Measurements on Fe (Fm-3m) find a bulk modulus of 127 GPa (fcc, zero-pressure value from linear pressure fit, synchrotron X-ray diffraction).
Q: What does r²SCAN give for fcc Fe (Fm-3m)?
A: The logarithmic volume derivative of the magnetic moment is 0.42 and the bulk modulus is 173 GPa.